| Compound | Space group | Method | Remark | Result |
|---|---|---|---|---|
| LaYIn2O6 | No. 31 | r²SCAN | - | volume of the conventional unit cell (Z = 2) 270.2 Å³ |
| Hf3Nb3Pd2 | Immm | SevenNet-l3i5 (machine-learned potential) | - | volume of the conventional unit cell 301.2 Å³; number of formula units Z 2 |
| BaAu2SiSe4 | No. 23 | PET-OMAD-S (machine-learned potential) | - | volume of the conventional unit cell 421.7 Å³; number of formula units Z 2 |
| Hf4Nb2O13 | No. 46 | r²SCAN | - | volume of the conventional unit cell 801.0 Å³; number of atoms in the cell 76 |
| La12Pd5In | No. 71 | r²SCAN | - | volume of the conventional unit cell 1115 Å³; number of formula units Z 2; volume per atom 30.98 Å³ |
| BaCa2Sb2 | No. 164 | GGA-PBEsol | - | volume of the conventional unit cell (Z = 1) 188.1 Å³ |
| Co7SnAl4 | No. 164 | r²SCAN | doubtful | volume of the conventional unit cell 148.7 Å³; number of atoms in the cell 12; volume per atom 12.39 Å³ |
| ZrWMoC2 | No. 160 | PET-OMat-S (machine-learned potential) | - | volume of the conventional unit cell (hexagonal axes) 193.4 Å³; number of formula units Z 3 |
| zirconium ditelluride (ZrTe2) | No. 12 | GGA-PBEsol | - | volume of the conventional unit cell 526.1 Å³; number of atoms in the cell 18 |
| NbRuCu4 | F-43m | SevenNet-0 (machine-learned potential) | - | volume of the conventional unit cell 311.4 Å³; number of atoms in the cell 24; volume per atom 12.97 Å³ |
| Na2BeGeSe2S2 | No. 5 | r²SCAN | - | volume of the conventional unit cell (Z = 2) 357.7 Å³ |
| InGa3As2Sb2 | No. 38 | MS0 | - | volume of the conventional unit cell 437.9 Å³; number of formula units Z 2 |
| NaPd4Si4 | I422 | r²SCAN | - | volume of the conventional unit cell 320.4 Å³; number of atoms in the cell 18 |
| In3GaAs4 | No. 215 | GGA-PBE | - | volume of the conventional unit cell 224.9 Å³; number of formula units Z 1; volume per atom 28.12 Å³ |
| Ag2CdGeTeSe3 | No. 8 | r2SCAN+rVV10 | - | volume of the conventional unit cell 435.5 Å³; number of formula units Z 2 |
| KInRuH6 | P312 | optB88-vdW | - | volume of the conventional unit cell (9 atoms) 116.9 Å³ |
| La2Pd3Zn4Al | No. 115 | r²SCAN | - | volume of the conventional unit cell (Z = 1) 194.3 Å³; volume per atom 19.43 Å³ |
| TiTaVN3 | No. 5 | GGA-PBEsol | - | volume of the conventional unit cell 114.0 Å³; number of formula units Z 2 |
| TbScO3 | Pnma | r²SCAN | - | volume of the conventional unit cell (20 atoms) 246.2 Å³; volume per atom 12.31 Å³ |
| C18H10O4 | No. 2 | r2SCAN+rVV10 | - | volume of the conventional unit cell 308.2 Å³; number of formula units Z 1; volume per atom 9.630 Å³ |
| TiPtS2Se2 | No. 156 | r2SCAN+D3(BJ) | - | volume of the conventional unit cell (Z = 1) 123.6 Å³ |
| PtRh | No. 59 | LDA | - | volume of the conventional unit cell 56.02 Å³; number of formula units Z 2 |
| LiSb | No. 123 | LDA | - | volume of the conventional unit cell (2 atoms) 40.76 Å³ |
| BaNbRhAs2 | No. 119 | MACE-MPA-0 (machine-learned potential) | - | volume of the conventional unit cell 234.0 Å³; number of formula units Z 2 |